| Crystal | Symmetry | Case | Functional | Remark | Result | measured |
|---|---|---|---|---|---|---|
| monoclinic TcCr3B8 | Pm | - | PBEsol | - | density 5.94 g/cm³; energy above competing phases 33 meV/atom; states at Fermi level 0.30 per eV per atom | - |
| Mg3SbP | Ibca | - | r2SCAN+rVV10 | - | density 2.97 g/cm³; energy above competing phases 41 meV/atom; cohesive energy 2.97 eV/atom | - |
| tetragonal ZrHf4C5 | I4/m | - | r²SCAN | - | density 11.40 g/cm³; energy above competing phases 3 meV/atom; cohesive energy 7.99 eV/atom; states at Fermi level 0.12 per eV per atom | - |
| trigonal GaPtGe | P3m1 | - | r²SCAN | - | density 10.53 g/cm³; cohesive energy 4.60 eV/atom; states at Fermi level 0.32 per eV per atom | - |
| orthorhombic GaNd3O6 | Cmc21 | - | HSE06 | - | density 6.67 g/cm³; energy above competing phases -10 meV/atom | - |
| AgAuIn3AsTe4 | C2 | - | r2SCAN+rVV10 | - | density 6.35 g/cm³; cohesive energy 3.10 eV/atom | - |
| hexagonal GeSb4Te7 | P-3m1 | no spin | r2SCAN+D4 | - | density 6.30 g/cm³ | GeSb4Te7 (trigonal, P-3m1): density = 6.503 g/cm³ (calculated from lattice parameters) |
| tetragonal Sn2Sc | I41/amd | - | r²SCAN | - | density 6.63 g/cm³; energy above competing phases -10 meV/atom; cohesive energy 3.96 eV/atom; states at Fermi level 0.48 per eV per atom | - |
| a-Co88Y7P5 | - | - | r²SCAN | a learned potential made the glass | density 8.165 g/cm³; formation energy -0.007 eV/atom | - |
| hexagonal WTiZrHf2C5 | P63mc | - | r²SCAN | - | density 10.59 g/cm³; cohesive energy 7.74 eV/atom; states at Fermi level 0.11 per eV per atom | - |
| cristobalite-like GeSe2 | I-42d | - | r2SCAN+rVV10 | - | density 4.73 g/cm³; energy above competing phases -34 meV/atom; cohesive energy 3.46 eV/atom | GeSe2 (layered, α-GeS2 type, P21/c): density = 4.39 g/cm³; GeSe2 (phase not stated): cohesive energy = 3.14 eV per atom (heats of formation) |
| TiSi | Cmcm | - | r²SCAN | - | density 4.27 g/cm³; energy above competing phases -41 meV/atom; cohesive energy 5.46 eV/atom; states at Fermi level 0.31 per eV per atom | TiSi (orthorhombic, Pnma): density = 4.34 g/cm³ (printed as specific gravity) |
| YB12H12 | C2/c | - | r²SCAN | elastically unstable | density 1.49 g/cm³ | - |
| tetragonal AlPO4 | I-4 | - | r2SCAN+rVV10 | - | density 2.29 g/cm³; energy above competing phases 21 meV/atom; cohesive energy 5.97 eV/atom | AlPO4 (phase not stated): density = 2.56 g/cm³ (296 K) |
| zabuyelite (Li2CO3) | C2/c | - | optB86b-vdW | - | density 2.10 g/cm³; energy above competing phases -226 meV/atom | density = 2.11 g/cm³ (monoclinic, 298 K) |
| tetragonal Ta5Te | P4/mmm | spin-unpolarized | r²SCAN | - | density 11.40 g/cm³; cohesive energy 6.97 eV/atom; states at Fermi level 0.682 per eV per atom | - |
| amorphous Ge22Te78 | - | - | r2SCAN+rVV10 | a learned potential made the glass | density 5.432 g/cm³; Young's modulus 19.3 GPa; mean coordination 2.57; mean bond length 2.714 Å; formation energy 0.0769 eV/atom | - |
| orthorhombic Ru2MgTe5 | Pmn21 | - | r2SCAN+rVV10 | - | density 7.28 g/cm³; energy above competing phases 110 meV/atom; cohesive energy 3.92 eV/atom | - |
| monoclinic Ti2Tl2O7 | C2/m | - | HSE06 | - | density 6.427 g/cm³; mean distance to the nearest neighbour 1.892 Å; lattice constant a 6.618 Å; lattice constant b 9.321 Å; lattice constant c 5.259 Å; β of the conventional cell 100.9 ° | - |
| tetragonal Co3Al3Pt2Ir4 | I4/mmm | - | PBEsol | - | density 14.91 g/cm³; mean distance to the nearest neighbour 2.603 Å; lattice constant a 3.854 Å; lattice constant c 21.25 Å; mean distance from Al to its 12 nearest neighbours 2.653 Å; mean distance from Co to its 12 nearest neighbours 2.653 Å | - |
| orthorhombic SiB2O5 | C2221 | spin-unpolarized | r2SCAN+rVV10 | - | density 2.35 g/cm³; cohesive energy 6.67 eV/atom | - |
| rhombohedral GaZn2CuSe4 | R3m | - | r²SCAN | - | density 5.30 g/cm³ | - |
| tetragonal GaCuAg2S4 | I-42m | - | r²SCAN | - | density 4.82 g/cm³; energy above competing phases 74 meV/atom; cohesive energy 3.38 eV/atom; states at Fermi level 0.71 per eV per atom | - |
| monoclinic Ta3NdO9 | P21/m | - | r²SCAN | - | density 8.24 g/cm³; energy above competing phases -5 meV/atom | - |
| orthorhombic Cu5Rb3Se5 | C2221 | - | PBEsol | - | density 4.20 g/cm³; energy above competing phases 85 meV/atom; states at Fermi level 0.28 per eV per atom | - |
| monoclinic TlRb2Cs2Br5 | C2 | - | PBEsol | - | density 4.142 g/cm³; mean distance to the nearest neighbour 3.352 Å; lattice constant a 15.43 Å; lattice constant b 6.974 Å; lattice constant c 10.93 Å; β of the conventional cell 134.8 ° | - |
| rhombohedral Sn21Au21Pt4Sc25Sb4 | R3m | - | r2SCAN+rVV10 | - | density 9.04 g/cm³ | - |
| ZnAl6As4Se4 | P-421m | - | r2SCAN+rVV10 | - | density 4.02 g/cm³; energy above competing phases 10 meV/atom; cohesive energy 3.92 eV/atom | - |
| tetragonal CoNb4Ge | P4/mcc | - | r²SCAN | - | density 8.53 g/cm³; energy above competing phases 34 meV/atom; cohesive energy 5.99 eV/atom; states at Fermi level 0.81 per eV per atom | - |
| orthorhombic SnCoO4 | Pbcn | - | r2SCAN+U+rVV10 | - | density 6.29 g/cm³; energy above competing phases 102 meV/atom | - |
| orthorhombic PdK2O2 | Cmc21 | - | r²SCAN | - | density 4.358 g/cm³; mean distance to the nearest neighbour 2.284 Å; lattice constant a 3.134 Å; lattice constant b 11.04 Å; lattice constant c 9.542 Å; mean distance from the O site to its 2 nearest neighbours 2.060 Å | PdK2O2 (Immm): density = 4.44 g/cm³ (X-ray density, X-ray diffraction) |
| hexagonal BeTiB | P63/mmc | - | r²SCAN | - | density 3.87 g/cm³; energy above competing phases 97 meV/atom; cohesive energy 5.48 eV/atom; states at Fermi level 0.44 per eV per atom | - |